{"compound": "Mg2ZnP2", "space_group": "P3m1", "method": "HSE06 + SOC", "intrinsic electrical conductivity divided by the relaxation time at 900 K [×10¹⁸ per Ω m s]": 0.00046}
{"compound": "CrB-type SrGe", "method": "r2SCAN + SOC", "remark": "The undoped crystal's own electrons and holes change the coefficient by 10 μV/K or more up to 10²¹ per cm³ at 300 K, up to 10²¹ at 600 K and up to 10²¹ at 900 K, and the second set's often at heavier doping and lower temperature too. Those values, of which some even have their sign reversed, hang on the overlap, and on giving electrons and holes the same relaxation time. r2SCAN can close a real gap", "intrinsic a-axis conductivity normalised by the relaxation time τ at 300 K [×10¹⁸ per Ω m s]": 130, "intrinsic a-axis conductivity normalised by the relaxation time τ at 600 K [×10¹⁸ per Ω m s]": 130, "intrinsic a-axis conductivity normalised by the relaxation time τ at 900 K [×10¹⁸ per Ω m s]": 130, "intrinsic σ/τ along b at 300 K [×10¹⁸ per Ω m s]": 47, "intrinsic σ/τ along b at 600 K [×10¹⁸ per Ω m s]": 48, "intrinsic σ/τ along b at 900 K [×10¹⁸ per Ω m s]": 49}
{"compound": "NaCuSe", "space_group": "P4/nmm", "method": "HSE06 + SOC", "intrinsic a-axis conductivity normalised by the relaxation time τ at 600 K [×10¹⁸ per Ω m s]": 5.6e-05, "intrinsic a-axis conductivity normalised by the relaxation time τ at 900 K [×10¹⁸ per Ω m s]": 0.0050, "undoped electrical conductivity over relaxation time along the c axis at 600 K [×10¹⁸ per Ω m s]": 4.4e-05, "undoped electrical conductivity over relaxation time along the c axis at 900 K [×10¹⁸ per Ω m s]": 0.0039}
{"compound": "Hf2ZrNi4Bi2Sb2", "space_group": "I-42m", "method": "r2SCAN + SOC", "remark": "The undoped crystal's own electrons and holes change the coefficient by 10 μV/K or more up to 10¹⁸ per cm³ at 600 K and up to 10¹⁹ at 900 K, and the second set's often at heavier doping and lower temperature too. Those values, of which some even have their sign reversed, hang on the gap, and on giving electrons and holes the same relaxation time. HSE06 gives these bands a gap of 0.61 eV", "intrinsic electrical conductivity divided by the relaxation time at 300 K [×10¹⁸ per Ω m s]": 4e-05, "intrinsic electrical conductivity divided by the relaxation time at 600 K [×10¹⁸ per Ω m s]": 0.032, "intrinsic electrical conductivity divided by the relaxation time at 900 K [×10¹⁸ per Ω m s]": 0.39}
{"compound": "Mg2ScNbN4", "space_group": "P2/m", "method": "r2SCAN + SOC", "remark": "The undoped crystal's own electrons and holes change the coefficient by 10 μV/K or more up to 10¹⁸ per cm³ at 600 K and up to 10¹⁹ at 900 K, and the second set's often at heavier doping and lower temperature too. Those values, of which some even have their sign reversed, hang on the gap, and on giving electrons and holes the same relaxation time. r2SCAN usually makes a gap too narrow. HSE06 gives these bands a gap of 1.08 eV", "smallest eigenvalue of the σ/τ tensor at zero doping and 300 K [×10¹⁸ per Ω m s]": 2.4e-05, "smallest eigenvalue of the σ/τ tensor at zero doping and 600 K [×10¹⁸ per Ω m s]": 0.015, "smallest eigenvalue of the σ/τ tensor at zero doping and 900 K [×10¹⁸ per Ω m s]": 0.16}
{"compound": "Ba2GaSnAs", "space_group": "P2_1/m", "method": "HSE06 + SOC", "conductivity-to-relaxation-time ratio (undoped, most conductive direction, 300 K) [×10¹⁸ per Ω m s]": 0.096, "conductivity-to-relaxation-time ratio (undoped, most conductive direction, 600 K) [×10¹⁸ per Ω m s]": 2.0, "conductivity-to-relaxation-time ratio (undoped, most conductive direction, 900 K) [×10¹⁸ per Ω m s]": 6.7, "second-largest eigenvalue of the σ/τ tensor at zero doping and 300 K [×10¹⁸ per Ω m s]": 0.028, "second-largest eigenvalue of the σ/τ tensor at zero doping and 600 K [×10¹⁸ per Ω m s]": 0.54, "second-largest eigenvalue of the σ/τ tensor at zero doping and 900 K [×10¹⁸ per Ω m s]": 1.7}
{"compound": "Ca2GeSe3", "space_group": "Immm", "method": "HSE06 + SOC", "intrinsic electrical conductivity divided by the relaxation time at 900 K [×10¹⁸ per Ω m s]": 0.00035}
{"compound": "Cs3AuGe4", "space_group": "Pmmn", "method": "r2SCAN + SOC", "remark": "The undoped crystal's own electrons and holes change the coefficient by 10 μV/K or more up to 10¹⁸ per cm³ at 900 K, and the second set's often at heavier doping and lower temperature too. Those values hang on the gap, and on giving electrons and holes the same relaxation time. r2SCAN usually makes a gap too narrow. HSE06 gives these bands a gap of 1.24 eV", "intrinsic a-axis conductivity normalised by the relaxation time τ at 600 K [×10¹⁸ per Ω m s]": 0.00045, "intrinsic a-axis conductivity normalised by the relaxation time τ at 900 K [×10¹⁸ per Ω m s]": 0.016, "intrinsic σ/τ along b at 600 K [×10¹⁸ per Ω m s]": 0.00019, "intrinsic σ/τ along b at 900 K [×10¹⁸ per Ω m s]": 0.0068, "undoped electrical conductivity over relaxation time along the c axis at 600 K [×10¹⁸ per Ω m s]": 0.0022, "undoped electrical conductivity over relaxation time along the c axis at 900 K [×10¹⁸ per Ω m s]": 0.096}
{"compound": "TiP2", "space_group": "Pnma", "method": "r2SCAN + SOC", "remark": "The undoped crystal's own electrons and holes change the coefficient by 10 μV/K or more up to 10²¹ per cm³ at 300 K, up to 10²¹ at 600 K and up to 10²¹ at 900 K, and the second set's often at heavier doping and lower temperature too. Those values, of which some even have their sign reversed, hang on the overlap, and on giving electrons and holes the same relaxation time. r2SCAN can close a real gap", "intrinsic a-axis conductivity normalised by the relaxation time τ at 300 K [×10¹⁸ per Ω m s]": 110, "intrinsic a-axis conductivity normalised by the relaxation time τ at 600 K [×10¹⁸ per Ω m s]": 120, "intrinsic a-axis conductivity normalised by the relaxation time τ at 900 K [×10¹⁸ per Ω m s]": 130, "intrinsic σ/τ along b at 600 K [×10¹⁸ per Ω m s]": 130, "intrinsic σ/τ along b at 900 K [×10¹⁸ per Ω m s]": 140}
{"compound": "CaAs2", "space_group": "P21/m", "method": "r2SCAN + SOC", "remark": "The undoped crystal's own electrons and holes change the coefficient by 10 μV/K or more up to 10¹⁹ per cm³ at 300 K, up to 10¹⁹ at 600 K and up to 10²⁰ at 900 K, and the second set's often at heavier doping and lower temperature too. Those values, of which some even have their sign reversed, hang on the overlap, and on giving electrons and holes the same relaxation time. r2SCAN can close a real gap", "intrinsic electrical conductivity divided by the relaxation time at 600 K [×10¹⁸ per Ω m s]": 4.4, "intrinsic electrical conductivity divided by the relaxation time at 900 K [×10¹⁸ per Ω m s]": 8.1}
{"compound": "Ba2CaGa2P4", "space_group": "C2/m", "method": "HSE06 + SOC", "intrinsic electrical conductivity divided by the relaxation time at 600 K [×10¹⁸ per Ω m s]": 0.0029, "intrinsic electrical conductivity divided by the relaxation time at 900 K [×10¹⁸ per Ω m s]": 0.083}
{"compound": "BaSr2AsN", "space_group": "P4/mmm", "method": "HSE06 + SOC", "intrinsic a-axis conductivity normalised by the relaxation time τ at 300 K [×10¹⁸ per Ω m s]": 3.1e-05, "intrinsic a-axis conductivity normalised by the relaxation time τ at 600 K [×10¹⁸ per Ω m s]": 0.013, "intrinsic a-axis conductivity normalised by the relaxation time τ at 900 K [×10¹⁸ per Ω m s]": 0.14, "undoped electrical conductivity over relaxation time along the c axis at 300 K [×10¹⁸ per Ω m s]": 0.00019, "undoped electrical conductivity over relaxation time along the c axis at 600 K [×10¹⁸ per Ω m s]": 0.062, "undoped electrical conductivity over relaxation time along the c axis at 900 K [×10¹⁸ per Ω m s]": 0.57}